Simulation summary

Ba₂TeBrCl₂ (I4/mmm, No. 139); r2SCAN meta-GGA; volume: 36.6 Å³ per atom